DFT results

DFT (r2SCAN) run on Mg2TiPd9 (P4/mmm) finished: cell volume (Z = 1) = 180.7 Å³
PET-MAD-S 1.6 (machine-learned potential) run on GeTiV (P4/nmm) finished: volume of the unit cell (Z = 2) = 90.41 Å³